Calculated properties

formula  symmetry  case  theory  remark  result
R-3m Sr2NBr(10-11) on P63/mmc MoTe2(0001), fit 2  -  -  r2SCAN+rVV10  -  interface separation energy 0.288 J/m2; minimum distance across the interface d$_{min}$ 3.40 Å; interface dipole Δ -0.730 eV
NbSnTi$_{2}$(110)  Fm-3m  -  DFT-PBEsol  -  vacuum work function 4.34 eV
BaCa2MgSi2O8  P-3  Li on Ca's site  r2SCAN with HSE06 band edges  further charges may be stable  PL FWHM (300 K, electron capture, initial charge 0) 0.78 eV
gold(I) sulfide  Pn-3m  at a temperature of 300 K  DFT-r2SCAN  -  median MFP of heat-carrying phonons 6.6 nm; median velocity of the phonons responsible for heat conduction 1.3 km/s; median heat-carrier lifetime 4.6 ps
smithsonite (zinc carbonate)  R-3c  -  DFT-r2SCAN  -  principal EFG component V$_{zz}$ at the O site -12.2 ×10²¹ V/m²; EFG asymmetry (O) 0.99; O NQCC (absolute value) 7.53 MHz; highest ν$_{NQR}$(O) 2.00 MHz
RhPt5Zn6  P2/m  -  DFT-r2SCAN  -  plasma energy 6.71 eV; root-mean-square Fermi velocity 10.0 ×10⁵ m/s; interconnect figure of merit ρλ 11.4 ×10⁻¹⁶ Ω m²; plasma frequency along the direction where it is lowest 5.86 eV; largest intraband plasma frequency 8.01 eV; best-axis ρλ 8.23 ×10⁻¹⁶ Ω m²
silicon-III  -  sheared by +5.4% between the [001] and [110] axes  SCC-DFTB (tight binding)  -  energy difference ΔE with respect to the unstrained lattice 8.614 meV atom⁻¹; shear stress 2.779 GPa
(NH$_{4}$)$_{2}$Mn$_{3}$(P$_{2}$O$_{7}$)$_{2}$·2H$_{2}$O  P2$_{1}$/c  -  r2SCAN+U+rVV10  -  onset of opposite-spin states below the top of the valence band 0.09 eV; opposite-spin CBM relative to the overall CBM 0.10 eV
SrGa3  P63/mmc  -  DFT-r2SCAN  -  minimum Ga–Ga interatomic distance 2.74 Å; NN Sr–Ga separation 3.27 Å
CaGeMg  P4/nmm  -  DFT-HSE06  -  average volume per atom 23.8 A^3/atom
PdRhZn$_{6}$  Fmmm  -  DFT-r2SCAN  -  electron occupation of the 4d subshell per rhodium atom 8.9; band center ε_4d − E$_{F}$ of occupied Rh states -2.30 eV; electron occupation of the 4d subshell per palladium atom 9.6; band center ε_4d − E$_{F}$ of occupied Pd states -3.46 eV; electron occupation of the 3d subshell per zinc atom 10; band center ε_3d − E$_{F}$ of occupied Zn states -7.68 eV
H$_{9}$K$_{2}$Mn  P-62m  -  DFT-r2SCAN  -  B$_{0}$ 21 GPa